Computed values

rVV10 run on H4FeNiO4 [P2/m] (remark: another spin order may be lower) finished: magnetic moment = 6.0 μB per formula unit